DFT results

PBE+U run on Cu₂CoVF₇ [Imma] finished: unit cell volume = 573.8 Å³, number of atoms in the cell = 44, volume per atom = 13.04 Å³
GGA-PBE run on SnGeSeS3 [P1] finished: unit cell volume (6 atoms) = 173.0 Å³
optB88-vdW run on Pt₃Se₄TeS [Cm] finished: cell volume V (Z = 2) = 405.7 Å³, volume per atom = 22.54 Å³
GGA-PBEsol run on Ta3C2Si [P63/mmc] finished: volume of the unit cell = 151.5 Å³, number of atoms in the cell = 12, volume per atom = 12.62 Å³